DFT results

## Hf$_{3}$VC$_{2}$N$_{2}$ (space group P4mm, no. 99)
BEEF-vdW results
remark: doubtful: the cell isn't fully relaxed
cell volume V (Z = 1): 92.30 Å³

## Al5Sb3O3 (space group Pmm2)
DFT-r2SCAN results
volume of the unit cell (11 atoms): 249.0 Å³
volume per atom: 22.64 Å³

## SnWS$_{3}$Se (space group C2/m, no. 12)
r2SCAN+D3(BJ) results
unit cell volume: 519.7 Å³
number of atoms in the cell: 24

## VGe (space group P2$_{1}$3, no. 198)
DFT-r2SCAN results
unit cell volume (Z = 4): 113.5 Å³
volume per atom: 14.19 Å³

## RuCoAl2 (space group Fm-3m)
DFT-PBE results
conventional cell volume: 203.2 Å³
number of formula units Z: 4

## Ta$_{2}$IrPtGaGe (space group R3m, no. 160)
DFT-r2SCAN results
volume of the conventional unit cell (hexagonal axes, Z = 3): 324.4 Å³

## GaGeS$_{3}$ (space group P-31m, no. 162)
r2SCAN+rVV10 results
unit-cell volume (10 atoms): 206.2 Å³

## CuGa$_{2}$AsSe$_{2}$ (space group Cmc2$_{1}$, no. 36)
DFT-HSE06 results
unit cell volume: 546.2 Å³
number of atoms in the cell: 24

## TiPBr (space group P3m1, no. 156)
r2SCAN+D3(BJ)-ATM results
conventional cell volume (3 atoms): 66.28 Å³

## BaAlSn (space group P6$_{3}$/mmc, no. 194)
DFT-r2SCAN results
conventional cell volume: 391.1 Å³
number of formula units Z: 4

## Al$_{5}$NPAs$_{3}$ (space group Cm, no. 8)
DFT (LDA) results
conventional cell volume (Z = 2): 374.8 Å³
volume per atom: 18.74 Å³

## CsReO$_{4}$ (space group P2$_{1}$3, no. 198)
PBE0 results
unit-cell volume (24 atoms): 587.0 Å³

## BaLa$_{2}$Te$_{4}$ (space group I-42d, no. 122)
r2SCAN+rVV10 results
unit cell volume: 960.4 Å³
number of atoms in the cell: 28

## Pb$_{2}$In$_{2}$S$_{3}$Po$_{2}$ (space group P-3m1, no. 164)
rev-vdW-DF2 results
cell volume (9 atoms): 255.0 Å³

## BiThN (space group P4/nmm, no. 129)
DFT-r2SCAN results
conventional cell volume: 145.3 Å³
number of atoms in the cell: 6

## BaSrMg4Au2Ag2 (space group Amm2)
r2SCAN+SOC results
cell volume V: 498.5 Å³
number of formula units Z: 2